{"compound": "CuSnF6", "space_group": "P-1", "system": "T = 300 K", "method": "r2SCAN", "median heat-carrier MFP [nm]": 12, "median group velocity of heat-carrying phonons [km s⁻¹]": 2.4, "median relaxation time of heat-carrying phonons [ps]": 4.4}
{"compound": "WSiC2 (0001)", "space_group": "P6_3mc", "method": "r2SCAN", "surface energy γ [J/m²]": 2.53}